First-principles data

SnTaO3 [C2] by r²SCAN => Sn-projected ⟨ωph⟩ 106 cm^-1, Ta-projected ⟨ωph⟩ 174 cm^-1, O-projected ⟨ωph⟩ 456 cm^-1
spinel CdCr2O4 [Fd-3m] by r2SCAN+U => Cd-projected ⟨ωph⟩ 140 cm^-1, Cr-projected ⟨ωph⟩ 319 cm^-1, O-projected ⟨ωph⟩ 480 cm^-1
C12H18BaN8O10 [C2] by r2SCAN+rVV10 => Ba-projected ⟨ωph⟩ 101 cm^-1, C-projected ⟨ωph⟩ 895 cm^-1, O-projected ⟨ωph⟩ 461 cm^-1, N-projected ⟨ωph⟩ 788 cm^-1, H-projected ⟨ωph⟩ 1714 cm^-1
orthorhombic Ti3B4 [Immm, #71] by r²SCAN => Ti-projected ⟨ωph⟩ 299 cm^-1, B-projected ⟨ωph⟩ 618 cm^-1